[PBE] Mo₃W in P4/mmm: mean Fermi velocity = 4.681 10⁵ m/s
[PBEsol] Co₂LiP₂ in I4/mmm: formation energy = -0.7 eV per atom
[PBE] rock-salt ScBi in Fm-3m, (001) surface, 9.0 Å film: calculated band gap = 0.0 eV
[HSE06] BaCuFS in Cmcm: calculated least direct gap = 2.33 eV; vs expt.: BaCuFS (P4/nmm): band gap 3.2 eV (298 K, bulk, undoped)
[r2SCAN] 4H-SiC, doped with 10^19.5 cm⁻³ Al, grown at 1600 °C with anion share 0.7: log10 of the holes per cm³ = 18.75, acceptor level = 0.160 eV, log10 of the solubility per cm³ = 20.01, supersaturation = -0.367 eV
[r2SCAN] Au₃CsTe₂ in P-3m1, cell parameters taken from CsAu₃Se₂: hole mass (harmonic mean over directions) = 0.513 m_e
[isotropic Eliashberg theory in r2SCAN] In₃Ni₂ in P-3m1: superconducting temperature by isotropic Eliashberg theory in r2SCAN = 0.0 K
[optB86b-vdW] Si6HBr in R3m: density = 2.47 g/cm³, energy above competing phases = 32 meV/atom